Computed values

According to r²SCAN, O5 Re1 Sm2 in P4/n (remark: 4f levels left out) has a calculated band gap of 1.13 eV.